First-principles data

[r2SCAN] Nb2Co2AlBi (No. 122): unit cell volume = 409.7 Å³, number of formula units Z = 4
[PBE+D3(BJ)] W2TiReS8 (No. 156): unit cell volume = 209.7 Å³, number of atoms in the cell = 12